| Compound | Space group | Theory | Result |
|---|---|---|---|
| tetragonal SiAs | #107 | GAM | unit-cell volume (4 atoms) 74.18 Å³ |
| tetragonal RbGaTe₂ | #140 | r²SCAN | unit-cell volume (16 atoms) 556.8 Å³ |
| tetragonal SnZnO₂ | #123 | GGA-PBE | unit-cell volume 55.15 Å³; number of formula units Z 1; volume per atom 13.79 Å³ |
| orthorhombic Sr₂FeO₃ | #71 | r2SCAN+U | unit-cell volume (Z = 2) 180.1 Å³; volume per atom 15.01 Å³ |
| delta-RbPbI₃ | - | GGA-PBE | unit-cell volume 927.5 Å³; number of formula units Z 4; volume per atom 46.38 Å³ |
| SrIrSi | P213 | r²SCAN | unit-cell volume 271.9 Å³; number of formula units Z 4; volume per atom 22.66 Å³ |
| rhombohedral Sn₃Si₂ | #166 | MACE-MPA-0 (machine-learned potential) | unit-cell volume (hexagonal axes) 866.4 Å³; number of formula units Z 6 |
| trigonal SrFe₂O₆ | #162 | GGA-PBEsol | unit-cell volume 110.5 Å³; number of atoms in the cell 9; volume per atom 12.28 Å³ |
| La3PdPtGe4 | Cm | GGA-PBEsol | unit-cell volume (Z = 2) 404.1 Å³ |
| cubic perovskite BaTiO₃ | - | GGA-PBE | unit-cell volume 64.93 Å³; number of atoms in the cell 5 |
| orthorhombic ScPt₂Si | #63 | r²SCAN | unit-cell volume 253.9 Å³; number of atoms in the cell 16 |
| monoclinic RuRhFe₂P₄ | #6 | r²SCAN | unit-cell volume (8 atoms) 99.52 Å³ |